monoclinic SrGeO3 (strontium metagermanate) (space group P21/c) was studied in r2SCAN meta-GGA, where its volume of the conventional unit cell (Z = 8) equals 593.2 Å³ and its volume per atom equals 14.83 Å³. Within r2SCAN meta-GGA, hexagonal Rb3Bi (space group P63/m) is found to have a volume of the conventional unit cell of 493.1 Å³, a number of atoms in the cell of 8 and a volume per atom of 61.64 Å³. orthorhombic Ba2SnO4 (dibarium stannate) (space group Pbam) was studied in MACE-MPA-0 (machine-learned potential), where its volume of the conventional unit cell (14 atoms) equals 247.6 Å³ and its volume per atom equals 17.69 Å³. tetragonal Al2SSe2 (space group I41md) was studied in PET-OMat-S (machine-learned potential), where its volume of the conventional unit cell equals 562.7 Å³ and its number of atoms in the cell equals 20. Within DFT-LDA, GeSb2STe3 (space group R3m) is found to have a volume of the conventional unit cell (hexagonal axes) of 576.6 Å³ and a number of formula units Z of 3. Within r2SCAN meta-GGA, orthorhombic NbP2 (niobium diphosphide) (space group Immm) is found to have a volume of the conventional unit cell (12 atoms) of 195.8 Å³. tetragonal Tl4MgTe3 (space group I4/mcm) was studied in r2SCAN+rVV10, where its volume of the conventional unit cell (Z = 4) equals 972.2 Å³. Within r2SCAN+rVV10, monoclinic MnFePt2Ni8 (space group C2/m) is found to have a volume of the conventional unit cell of 280.1 Å³, a number of atoms in the cell of 24 and a volume per atom of 11.67 Å³.